* FeRhPt2 in I4/mmm, #139: r2SCAN + spin-orbit coupling MAE per unit volume 17.3 MJ/m³, E_MAE 6.2 meV per magnetic atom, anisotropy field 42 T, magnetic hardness parameter κ 4.48, theoretical (BH)_max 216 kJ/m³, net spin magnetization 1.04 T
* NiIr2Pt in I-4m2, #119: r2SCAN + spin-orbit coupling MAE per unit volume 2.57 MJ/m³, E_MAE 0.87 meV per magnetic atom, anisotropy field 29 T, magnetic hardness parameter κ 8.02, theoretical (BH)_max 10 kJ/m³, net spin magnetization 0.22 T
* TlVPS5 in C2/m, #12: r2SCAN + spin-orbit coupling MAE per unit volume 0.051 MJ/m³, E_MAE 0.063 meV per magnetic atom, net spin magnetization 0.06 T
* monoclinic Li2MnO3: r2SCAN + spin-orbit coupling MAE per unit volume 0.014 MJ/m³, E_MAE 0.0042 meV per magnetic atom
* InCrF4 in C2/m: r2SCAN + spin-orbit coupling MAE per unit volume 0.056 MJ/m³, E_MAE 0.033 meV per magnetic atom, net spin magnetization 0.36 T
* YCr2Si2C in P4/mmm, #123: r2SCAN + spin-orbit coupling MAE per unit volume 0.31 MJ/m³, E_MAE 0.081 meV per magnetic atom
* Rb2TcBr5Cl in I4mm: r2SCAN + spin-orbit coupling MAE per unit volume 0.33 MJ/m³, E_MAE 0.57 meV per magnetic atom
* FeRuRh2Ir4 in P4/mmm, #123: r2SCAN + spin-orbit coupling MAE per unit volume 2.34 MJ/m³, E_MAE 1.6 meV per magnetic atom